DFT results

At the r²SCAN+rVV10 level, monoclinic Ba4RhCu [P2/m] shows an electronic density of states at the Fermi level N(E_F) of 0.51 per eV per atom. At the r²SCAN with HSE06 band edges level, interstitial H in Sr9Cu2Zn4O14 [C2/m] (in the growth that favours it most) shows a formation energy at the VBM for charge state +1 of -0.99 eV and a formation energy at the VBM for charge state -1 of 3.95 eV. At the r²SCAN level, Ba2Nb5V3O12 [Cmmm] shows an rms Fermi velocity of 4.26 10⁵ m/s, a plasma frequency along the a axis of 2.96 eV, a Drude plasma frequency for E ∥ b of 2.92 eV and a Drude plasma frequency for E ∥ c of 2.31 eV. At the GGA-PBEsol level, tetragonal CsCuCoS2 [I-4m2] shows a D(E) averaged from about 0.2 eV below to about 0.2 eV above E_F of 0.813 states/eV per atom, a spin polarisation near the Fermi level of -50.92 % and a maximum spin magnetic moment on a single atom of 1.831 μ_B. At the r²SCAN+rVV10 level, tetragonal Tl3InCl6 [P42/m] shows an enthalpy of formation of -1.36 eV per atom. At the HSE06 with spin–orbit coupling level, holes in SrAl2Si2O8 [P-3c1] shows a thermopower S with 1e+18 carriers/cm³ at 300 K of 679 μV/K, a thermopower S with 1e+19 carriers/cm³ at 300 K of 481 μV/K, a thermopower S with 1e+20 carriers/cm³ at 300 K of 285 μV/K and a thermopower S with 1e+21 carriers/cm³ at 300 K of 103 μV/K. According to r²SCAN, MgPdPtCu [F-43m] has an unscreened intraband plasma energy of 5.79 eV, a lowest bulk plasmon energy of 15.79 eV, a localised surface plasmon Q factor (−ε_1/ε_2) for 633 nm light of 0.49, a total solar absorptance of an opaque surface of 36 %, a visible transmittance T_vis at a film thickness of 10 nm of 27 % and an absorptive part ε_2 of the interband dielectric function averaged from 800 to 2500 nm of 29. According to Boltzmann equation in r²SCAN, In2AsP [P-4m2] (temperature: 300) has a BTE-calculated mean phonon thermal conductivity κ_ph at 300 K using the r²SCAN functional of 42.05 W/(m K), a smallest eigenvalue of the κ_L tensor at 300 K (r2SCAN-BTE) of 40.08 W/(m K), a lattice thermal conductivity anisotropy ratio κ_max/κ_min at 300 K (BTE, r2SCAN) of 1.07, a r2SCAN average phonon linewidth-to-frequency ratio at 300 K of 0.9 % and an off-diagonal fraction κ_OD/κ_L at 300 K (BTE, r2SCAN) of 0.08 %. According to HSE06 with spin–orbit coupling, electrons in AgScP2Se6 [P-31c] has a thermopower S with 1e+18 carriers/cm³ at 600 K of -738 μV/K, a thermopower S with 1e+19 carriers/cm³ at 600 K of -539 μV/K, a thermopower S with 1e+20 carriers/cm³ at 600 K of -341 μV/K and a thermopower S with 1e+21 carriers/cm³ at 600 K of -141 μV/K. At the r²SCAN level, tetragonal TiNiIrSn [I-4m2] (remark: doubtful: the average over energy may be far from the value at the Fermi level itself, and can even change the other way) shows a D(E) averaged from about 0.2 eV below to about 0.2 eV above E_F of 0.160 states/eV per atom, an average v_F of 2.725 10⁵ m/s and a spin polarisation near the Fermi level of -13.06 %. At the HSE12 level, tetragonal CuIn2AsTe2 [I-4m2] shows a computed E_g^dir of 0.888 eV. According to r²SCAN, monoclinic MgTiAu6 [C2/m] has an absolute local spin moment on Ti including SOC of 0.25 μ_B.